DFT results

crystal, space group, theory, E above hull [meV per atom], energy of cohesion [eV/atom], density ρ [g/cc]
LiCuF2, "R-3m, #166", r2SCAN meta-GGA, 51, 4.03, 4.35